Computed values

1. HfHg intermetallic (P4/nmm): linear response in PBEsol electron-phonon coupling parameter λel-ph 0.81